orthorhombic Ag3Sn(100) contact to orthorhombic AlGaN2(010) [wurtzite (10-10)] by r2SCAN+rVV10 with HSE06 band edges (remark: this method failed a lab check: a barrier's change between two metals on one substrate) → Schottky barrier height for electrons 2.14 eV, Schottky barrier height for holes 2.25 eV
substitutional Sc on the Ti site at the Ti3SiC2(0001)/4H-SiC(0001) interface, 3.05×10¹⁴ cm⁻² by r2SCAN (remark: the cell has a built-in field; an idealized interface; this method failed its lab check on Si and Ge) → n-type SBH 1.17 eV, φB,p 1.43 eV
Cd(0001) deposited on CaF2(110) by r2SCAN+rVV10 with HSE06 band edges → Schottky barrier height for electrons 4.08 eV